According to DFT (r2SCAN), BeLi$_{2}$O$_{2}$ [P2$_{1}$/c, monoclinic] has a unit cell volume of 153.8 Å³ and a number of formula units Z of 4.
According to DFT-PBE, Al$_{3}$LaO$_{6}$ [R3, rhombohedral] has a unit cell volume (hexagonal axes) of 309.9 Å³, a number of atoms in the cell of 30 and a volume per atom of 10.33 Å³.
According to DFT (r2SCAN), Pd$_{5}$Si [C2/m, monoclinic] has a unit cell volume (12 atoms) of 174.8 Å³.
At the DFT (r2SCAN) level, Ag$_{2}$Nb$_{2}$P$_{6}$O$_{21}$ [P6$_{3}$/m, hexagonal] shows a unit cell volume (62 atoms) of 913.9 Å³.
According to OFR2, Ga$_{2}$Zn$_{2}$CaBa [P$\bar{3}$m1, trigonal] has a unit cell volume of 140.5 Å³ and a number of formula units Z of 1.
At the DFT (r2SCAN) level, CaThTa2O8 [P2] shows a unit cell volume (Z = 1) of 155.9 Å³.
At the PET-OMat-S (machine-learned potential) level, VCa$_{2}$O$_{4}$ [I4/mmm, tetragonal] shows a unit cell volume of 175.7 Å³ and a number of atoms in the cell of 14.
At the DFT (r2SCAN) level, NaCl-type gallium monotelluride shows a unit cell volume (Z = 4) of 201.3 Å³ and a volume per atom of 25.16 Å³.